Ca2NiIrSb2 in Ibam by DFT (r2SCAN) -> states at Fermi level with spin-orbit coupling 0.45 per eV per atom